1. ZrFeSi in No. 129: r²SCAN bulk modulus 147 GPa
2. CaAg₂Te₂ in No. 164: HSE volume 27.8 Å³ per atom